DFT results

TlPbPO4 (P21/m); r2SCAN+rVV10; volume: 17.8 Å³ per atom
ZnSnTcN3 (C222); r2SCAN; volume: 13.3 Å³ per atom